Computed values

Task: estimate the DFT-PBEsol result for tetragonal F2Pd.
Answer: conventional cell volume 81.12 Å³, number of atoms in the cell 6 and volume per atom 13.52 Å³